* monoclinic Sr2La2Ag2SeS5 in No. 8: GGA-PBEsol bulk modulus 53 GPa